Calculations on BaKB5O9 (P21/c, no. 14) (at T = 600 K) with r2SCAN yield a single-grain lattice thermal conductivity κ_l (a axis, 100 nm grain) of 1.6 W/m-K, a κ_L along b in a single 100 nm grain of 1.0 W/m-K and a c-axis κ_ph within one 100 nm crystallite of 0.76 W/m-K.

With HSE06, we obtain for Mg8Sn3Si (Pm-3m) a calculated direct gap E_g^dir of 0.34 eV, a calculated E_g (with SOC) of 0.20 eV and a calculated minimum direct band gap with spin-orbit coupling of 0.20 eV.

Calculations on 10H-SiC (P3m1, no. 156) with r2SCAN yield a n(Si 3p) per atom summed over filled states of 2.0, a n(C 2p) per atom summed over filled states of 3.8 and an occupied C 2p band centre relative to the VBM of -3.67 eV.

Calculations on C6H12F6O8S4Sr (C2/c, no. 15) with r²SCAN+rVV10 yield a bulk modulus B of 15 GPa.

Calculations on RbPSe6 (Pca21) with HSE06 yield a calculated band gap E_g of 2.7 eV.

Calculations on IrNi2Co (Pmm2, no. 25) with r²SCAN+SOC yield a m_orb(Co) for M ∥ b of 0.079 μB and a Co orbital moment for magnetization along the c axis of 0.088 μB.

With r2SCAN, we obtain for Ga6PdMg2 (C2/m, no. 12) a first-neighbor distance r(Pd–Ga) of 2.60 Å and a first-neighbor distance r(Mg–Ga) of 3.02 Å.

Calculations on VOF3 (Imm2) with r²SCAN+rVV10 yield a net magnetic moment μ of 0.0 μB per atom.

Calculations on Pu3Fr2S6 (C2/m, no. 12) with r²SCAN+rVV10 yield a formation enthalpy of -1.9 eV atom⁻¹.

Calculations on VB2O4 (C2/c, no. 15) (at T = 600 K) with r²SCAN+U yield a median mean free path Λ of thermal energy carriers of 30 nm, a κ-weighted median phonon speed of 5.1 km s⁻¹ and a median τ_ph (heat carriers) of 5.0 ps.

Calculations on Na2BaPbO4 (I-42m) with r2SCAN yield a n(Ba 5p) per atom summed over filled states of 5.9, an occupied Ba 5p band centre relative to the VBM of -10.53 eV, a n(Pb 6s) per atom summed over filled states of 1.0, an occupied Pb 6s band centre relative to the VBM of -5.98 eV, a n(Pb 6p) per atom summed over filled states of 1.0 and an occupied Pb 6p band centre relative to the VBM of -2.14 eV.

With r2SCAN, we obtain for SrGeF (R-3m, no. 166) (at T = 600 K) a frequency at 50% cumulative lattice thermal conductivity for 100 nm grains of 76 cm^-1 and a frequency at 90% cumulative lattice thermal conductivity for 100 nm grains of 133 cm^-1.

Calculations on AlSi (I4/mmm) with r2SCAN yield a volume of 16 A^3/atom.

With r²SCAN+U+rVV10, we obtain for Cs3HgMn2Cl9 (R-3m) a Néel point of 24 K, a molecular-field ordering temperature of 72 K and a Weiss temperature of -82 K.

With PBEsol, we obtain for Ni2As (P4/nmm, no. 129) (remark: without LO-TO splitting) a highest-frequency Γ mode without LO–TO splitting of 286 cm^-1.

Calculations on Cs2Rb2BeAsP (R3m) (+2.25% biaxial strain in the (0001) plane, other dimensions held) with PBEsol yield a min. optical phonon freq. at Γ (imag. as negative) of 30.32 cm^-1.